Computed values

Formula & Symmetry & System & Method & Lattice thermal conductivity in its best direction at 300 K by the Boltzmann equation in r2SCAN [W/(m K)] & Mean lattice thermal conductivity with one isotope of each element at 300 K by the Boltzmann equation in r2SCAN [W/(m K)] & Share of the heat-carrying phonons' scattering that is by four-phonon collisions at 300 K by the Boltzmann equation in r2SCAN [%] & Free path beyond which half of the heat is carried at 300 K by the Boltzmann equation in r2SCAN [nm] & Lattice thermal conductivity along a at 300 K by the Boltzmann equation in r2SCAN [W/(m K)] & Lattice thermal conductivity along b at 300 K by the Boltzmann equation in r2SCAN [W/(m K)] \\
\hline
rhombohedral NaTmO$_{2}$ & R$\bar{3}$m, rhombohedral & temperature: 300 & r²SCAN & 14.22 & 11.11 & 8.7 & 36.7 & 14.22 & 14.22 \\